Computed values

Calculations on amorphous Al48Si36P16 oxide with r2SCAN+rVV10 (remark: a learned potential made the glass) yield a vibrational entropy at 300 K of 1.70 k_B per atom and a zero-point energy (ZPE) of 99.9 meV atom⁻¹.

Calculations on amorphous Ge17Ag10Se45S28 with r2SCAN+rVV10 (remark: a learned potential made the glass) yield a vibrational entropy at 300 K of 4.68 k_B per atom and a zero-point energy (ZPE) of 30.9 meV atom⁻¹.

With r2SCAN+rVV10, we obtain for amorphous Hf₀.₄₆Al₀.₂₆La₀.₁₅Zr₀.₁₃O₁.₀₁₃N₀.₅₂₂ (remark: a learned potential made the glass) a vibrational entropy at 300 K of 2.37 k_B per atom and a zero-point energy (ZPE) of 70.7 meV atom⁻¹.

With r2SCAN+rVV10, we obtain for amorphous Ti62Nb24Lu14 oxide (remark: a learned potential made the glass) a vibrational entropy at 300 K of 2.20 k_B per atom and a zero-point energy (ZPE) of 72.5 meV atom⁻¹.

With r2SCAN+rVV10, we obtain for amorphous Ge₄₆Se₅₄ (remark: a learned potential made the glass) a vibrational entropy at 300 K of 4.82 k_B per atom and a zero-point energy (ZPE) of 26.7 meV atom⁻¹.

With r2SCAN+rVV10, we obtain for amorphous 71HfO₂·23.2Y₂O₃·5.8Al₂O₃ (remark: a learned potential made the glass) a vibrational entropy at 300 K of 2.44 k_B per atom and a zero-point energy (ZPE) of 66.4 meV atom⁻¹.

Calculations on amorphous Ta77Al23 oxide with r2SCAN+rVV10 (remark: a learned potential made the glass) yield a vibrational entropy at 300 K of 2.33 k_B per atom and a zero-point energy (ZPE) of 75.4 meV atom⁻¹.

With r2SCAN+rVV10, we obtain for amorphous 31.6Ta₂O₅·34.2WO₃·22.4GeO₂·11.8TiO₂ (remark: a learned potential made the glass; the cells have voids) a vibrational entropy at 300 K of 2.44 k_B per atom and a zero-point energy (ZPE) of 74.3 meV atom⁻¹.

With r2SCAN+rVV10, we obtain for amorphous Ge₁₄Sb₂₀Se₅₀S₁₆ (remark: a learned potential made the glass) a vibrational entropy at 300 K of 4.86 k_B per atom and a zero-point energy (ZPE) of 28.2 meV atom⁻¹.

Calculations on Fe₆₀Ti₁₉Si₇B₁₄ glass with r²SCAN (remark: a learned potential made the glass) yield a vibrational entropy at 300 K of 3.13 k_B per atom and a zero-point energy (ZPE) of 46.5 meV atom⁻¹.

Calculations on Ti₅₅La₂₇Nb₁₈ glass with r²SCAN (remark: a learned potential made the glass; the alloy has partly unmixed) yield a vibrational entropy at 300 K of 4.79 k_B per atom and a zero-point energy (ZPE) of 25.9 meV atom⁻¹.

Calculations on amorphous 59SiO₂·41MgO with r2SCAN+rVV10 (remark: a learned potential made the glass) yield a vibrational entropy at 300 K of 1.77 k_B per atom and a zero-point energy (ZPE) of 94.1 meV atom⁻¹.

With r2SCAN+rVV10, we obtain for amorphous Nb39La37Ti24 oxide (remark: a learned potential made the glass) a vibrational entropy at 300 K of 2.54 k_B per atom and a zero-point energy (ZPE) of 66.1 meV atom⁻¹.

With r2SCAN+rVV10, we obtain for amorphous As₂₀Sb₃₄Se₄₆ (remark: a learned potential made the glass) a vibrational entropy at 300 K of 5.28 k_B per atom and a zero-point energy (ZPE) of 22.9 meV atom⁻¹.

Calculations on amorphous Ge₁₃Te₁₁Se₂₇S₄₉ with r2SCAN+rVV10 (remark: a learned potential made the glass) yield a vibrational entropy at 300 K of 4.50 k_B per atom and a zero-point energy (ZPE) of 34.4 meV atom⁻¹.

Calculations on amorphous Fe75B10P10Co5 with r²SCAN (remark: a learned potential made the glass) yield a vibrational entropy at 300 K of 3.20 k_B per atom and a zero-point energy (ZPE) of 44.2 meV atom⁻¹.

With r2SCAN+rVV10, we obtain for amorphous 47.7ZnO·16.3In₂O₃·27.9SnO₂·8.1WO₃ (remark: a learned potential made the glass) a vibrational entropy at 300 K of 2.68 k_B per atom and a zero-point energy (ZPE) of 63.0 meV atom⁻¹.

With r2SCAN+rVV10, we obtain for amorphous Si₀.₈₇Ca₀.₁₃O₀.₈₇₇N₀.₆₆₂ (remark: a learned potential made the glass) a vibrational entropy at 300 K of 1.54 k_B per atom and a zero-point energy (ZPE) of 103 meV atom⁻¹.

Calculations on Ni₅₅Ta₁₇W₅P₂₃ glass with r²SCAN (remark: a learned potential made the glass) yield a vibrational entropy at 300 K of 3.63 k_B per atom and a zero-point energy (ZPE) of 38.3 meV atom⁻¹.

With r2SCAN+rVV10, we obtain for amorphous 54.1In₂O₃·29.4Al₂O₃·16.5ZnO (remark: a learned potential made the glass) a vibrational entropy at 300 K of 2.38 k_B per atom and a zero-point energy (ZPE) of 69.7 meV atom⁻¹.

Calculations on amorphous Y₀.₇Al₀.₁₁Zr₀.₁Hf₀.₀₉O₁.₃₂₄N₀.₁₈₁ with r2SCAN+rVV10 (remark: a learned potential made the glass) yield a vibrational entropy at 300 K of 2.48 k_B per atom and a zero-point energy (ZPE) of 63.7 meV atom⁻¹.

Calculations on amorphous 69.1SnO₂·18.6GeO₂·9.3ZnO·3.1Al₂O₃ with r2SCAN+rVV10 (remark: a learned potential made the glass) yield a vibrational entropy at 300 K of 2.29 k_B per atom and a zero-point energy (ZPE) of 71.4 meV atom⁻¹.

Calculations on amorphous 57.5Bi₂O₃·19.5Ta₂O₅·23WO₃ with r2SCAN+rVV10 (remark: a learned potential made the glass) yield a vibrational entropy at 300 K of 3.13 k_B per atom and a zero-point energy (ZPE) of 59.0 meV atom⁻¹.

Calculations on Fe₈₀Si₈B₁₂ glass with r²SCAN (remark: a learned potential made the glass) yield a vibrational entropy at 300 K of 3.10 k_B per atom and a zero-point energy (ZPE) of 46.3 meV atom⁻¹.

Calculations on amorphous 57.5SiO₂·32CaO·6.1P₂O₅·4.4B₂O₃ with r2SCAN+rVV10 (remark: a learned potential made the glass) yield a vibrational entropy at 300 K of 1.91 k_B per atom and a zero-point energy (ZPE) of 96.6 meV atom⁻¹.

Calculations on amorphous 37.9Nb₂O₅·62.1HfO₂ with r2SCAN+rVV10 (remark: a learned potential made the glass) yield a vibrational entropy at 300 K of 2.37 k_B per atom and a zero-point energy (ZPE) of 70.5 meV atom⁻¹.

Calculations on amorphous 64.1HfO₂·25.4ZrO₂·10.5La₂O₃ with r2SCAN+rVV10 (remark: a learned potential made the glass) yield a vibrational entropy at 300 K of 2.55 k_B per atom and a zero-point energy (ZPE) of 64.4 meV atom⁻¹.

Calculations on a-B18.5Si18.5O59.9N3.2 with r2SCAN+rVV10 (remark: a learned potential made the glass) yield a vibrational entropy at 300 K of 1.66 k_B per atom and a zero-point energy (ZPE) of 117 meV atom⁻¹.

With r2SCAN+rVV10, we obtain for amorphous C61Si26N13 at 2.732 g/cm³ (remark: a learned potential made the glass) a vibrational entropy at 300 K of 1.007 k_B per atom and a zero-point energy (ZPE) of 131 meV atom⁻¹.

With r2SCAN+rVV10, we obtain for amorphous Sb30Te70 (remark: a learned potential made the glass) a vibrational entropy at 300 K of 6.16 k_B per atom and a zero-point energy (ZPE) of 16.4 meV atom⁻¹.

With r2SCAN+rVV10, we obtain for amorphous Si₉₃O₇ (2.376 g/cm3) (remark: a learned potential made the glass) a vibrational entropy at 300 K of 2.44 k_B per atom and a zero-point energy (ZPE) of 62.5 meV atom⁻¹.

With r2SCAN+rVV10, we obtain for amorphous Al₀.₅₂Hf₀.₃₈Si₀.₁O₀.₆₉₆N₀.₆₉₆ (remark: a learned potential made the glass) a vibrational entropy at 300 K of 1.91 k_B per atom and a zero-point energy (ZPE) of 83.8 meV atom⁻¹.